DFT results

When NbSSe (P-3m1) is calculated with PBE+D3(BJ), the cell volume is 119.4 Å³ and the number of atoms in the cell is 6.
We ran HSE06+D3 on KSbS2 (Pc) and found that its conventional cell volume (Z = 2) is 209.4 Å³.
When the copper calcium chloride Cu2CaCl4 (P-42m) is calculated with GFN1-xTB (tight binding), the volume of the unit cell (7 atoms) is 170.2 Å³ and the volume per atom is 24.32 Å³.
We ran DFT-PBEsol on CsRbSiBrI5 (Imm2) and found that its unit-cell volume (Z = 2) is 695.0 Å³.
We ran DFT-r2SCAN on intermetallic V4Co5 (I4/mmm) and found that its cell volume V is 203.2 Å³ and its number of formula units Z is 2.
We ran DFT-r2SCAN on the indium titanium oxide In2TiO5 (Pnma) and found that its unit cell volume (Z = 4) is 380.8 Å³.
When orthorhombic GdFeO3 is calculated with r2SCAN+D4, the volume of the unit cell (20 atoms) is 227.8 Å³ and the volume per atom is 11.39 Å³.
When the strontium palladium iridium germanide SrPdIrGe2 (I-4m2) is calculated with DFT-HSE06, the unit cell volume (Z = 2) is 193.1 Å³.
We ran r2SCAN+rVV10 on wurtzite-derived Mg2SbN3 (Cmc21) and found that its unit cell volume (24 atoms) is 321.8 Å³ and its volume per atom is 13.41 Å³.
We ran DFT-PBEsol on the rubidium nickel selenide RbNiSe2 (C2/c) and found that its unit-cell volume is 409.9 Å³ and its number of formula units Z is 4.
We ran r2SCAN+U on the nickel palladium platinum oxide NiPdPt2O6 (Cmmm) and found that its unit-cell volume (20 atoms) is 221.8 Å³ and its volume per atom is 11.09 Å³.
When the zinc nickel sulfide Zn4NiS5 (I-4) is calculated with DFT-HSE06, the unit cell volume is 394.8 Å³, the number of atoms in the cell is 20 and the volume per atom is 19.74 Å³.
We ran DFT-r2SCAN on the tungsten molybdenum oxide W2MoO9 (P-3m1) and found that its cell volume V is 165.0 Å³ and its number of atoms in the cell is 12.
We ran rVV10 on GaPGeS (P3m1) and found that its cell volume V is 90.36 Å³ and its number of formula units Z is 1.
We ran DFT-PBEsol on SrGaGeH (P3m1) and found that its conventional cell volume is 74.36 Å³ and its number of formula units Z is 1.
When Cu4SnSiTe6 (P1) is calculated with r2SCAN+rVV10, the unit cell volume is 322.8 Å³ and the number of atoms in the cell is 12.
When NiAs-type SnCu is calculated with DFT (LDA), the unit cell volume is 70.65 Å³ and the number of formula units Z is 2.
We ran DFT-r2SCAN on K2LiCuF6 (Fm-3m) and found that its cell volume V (40 atoms) is 492.8 Å³ and its volume per atom is 12.32 Å³.
When GaP (P-6m2) is calculated with MS2, the volume of the unit cell is 34.85 Å³ and the number of formula units Z is 1.
When ZrMo2C2 (Immm) is calculated with PET-MAD-S 1.6 (machine-learned potential), the volume of the unit cell is 132.2 Å³, the number of formula units Z is 2 and the volume per atom is 13.22 Å³.
We ran DFT-r2SCAN on Gd2RuPd (Amm2) and found that its unit cell volume (8 atoms) is 173.4 Å³.
We ran HSE06+D3 on CaH2 (P-3m1) and found that its unit cell volume is 42.42 Å³ and its number of atoms in the cell is 3.
When zinc blende SnC (F-43m) is calculated with DFT (LDA), the unit-cell volume is 127.2 Å³ and the number of atoms in the cell is 8.
When Ba3In(BO3)3 (R-3) is calculated with DFT-r2SCAN, the unit-cell volume (hexagonal axes, Z = 6) is 1330 Å³.
When intermetallic TaCu (R-3m) is calculated with PET-MAD-S 1.6 (machine-learned potential), the unit cell volume (hexagonal axes, Z = 3) is 91.32 Å³.
We ran DFT-r2SCAN on the barium strontium zinc fluoride BaSrZnF6 (Imm2) and found that its conventional cell volume (18 atoms) is 274.6 Å³.
When the yttrium manganese gallium carbide Y2Mn2Ga2C (C2/m) is calculated with DFT-r2SCAN, the cell volume V is 246.8 Å³ and the number of formula units Z is 2.
We ran rVV10 on intermetallic Mg2HfZr7Zn2 (I4mm) and found that its unit-cell volume is 526.7 Å³ and its number of formula units Z is 2.
We ran DFT-r2SCAN on the zirconium titanium silicide ZrTi2Si (P4/mmm) and found that its conventional cell volume (80 atoms) is 1412 Å³ and its volume per atom is 17.65 Å³.
We ran DFT-r2SCAN on intermetallic Hf2Ta3Bi4 (Cm) and found that its conventional cell volume is 423.4 Å³ and its number of atoms in the cell is 18.
We ran DFT-r2SCAN on the hafnium titanium oxide HfTiO4 (P21/c) and found that its unit cell volume (24 atoms) is 271.9 Å³ and its volume per atom is 11.33 Å³.
When the platinum cobalt silicide PtCoSi (F-43m) is calculated with DFT-PBEsol, the unit-cell volume (12 atoms) is 163.0 Å³ and the volume per atom is 13.59 Å³.